[DFT (r2SCAN)] AlLi₂O₂F (space group P-3m1): magnetic moment = 0.00 μB per atom
[DFT (r2SCAN)] intermetallic ThMg₂ (space group I4/mmm): magnetic moment = 0.00 μB per atom
[r2SCAN+rVV10] lithium metaborate (space group I-42m): magnetic moment = 0.00 μB per atom
[DFT (r2SCAN)] HgSbF₄ (space group P1): magnetic moment = 0.00 μB per atom
[r2SCAN+rVV10] Zr₅Ba₅Ge₂S₁₉ (space group C2/m): magnetic moment = 0.00 μB per atom
[DFT (r2SCAN)] PbTaS₂ (lead tantalum sulfide) (space group P6₃/mmc): magnetic moment = 0.00 μB per atom
[DFT (r2SCAN)] MnCoNi2 (space group I4/mmm): magnetic moment = 1.71 μB per atom
[DFT (r2SCAN)] ScNb₃S₅ (scandium niobium sulfide) (space group P1): magnetic moment = 0.00 μB per atom
[DFT (r2SCAN)] VRhSb (vanadium rhodium antimonide) (space group F-43m): magnetic moment = 0.00 μB per atom
[DFT (r2SCAN)] Eu₂OsH₆ (europium osmium hydride) (space group Fm-3m): magnetic moment = 1.56 μB per atom
[r2SCAN+rVV10] Ca₂H₂Te (space group I4/mmm): magnetic moment = 0.00 μB per atom
[r2SCAN+D3] La2GaI2 (space group R-3m): magnetic moment = 0.00 μB per atom